Ba3Sc2O5Br2 in I4/mmm | a photodiode's simulation (drift-diffusion, with HSE06's gap and AMSET on r2SCAN's bands) | photodetector bandwidth: 2.52 GHz | bandwidth × quantum efficiency: 2.52 GHz | saturation photocurrent per unit area: 356.7 A/cm² | photodiode quantum efficiency (QE) at 193 nm: 100 %